{"compound": "Cs2TlLuF6", "space_group": "P21/c", "method": "r²SCAN", "ρ [g/cm3]": 5.79, "ΔE vs. competing phases [meV per atom]": 2, "atomization energy per atom [eV/atom]": 4.64}